{"formula": "Al2CS", "sg": "P-4m2", "xc": "r²SCAN", "unit-cell volume (4 atoms) [Å³]": 60.80}
{"formula": "BeS2", "sg": "Pa-3", "xc": "PET-OMat-S (machine-learned potential)", "unit cell volume [Å³]": 170.6, "number of formula units Z": 4}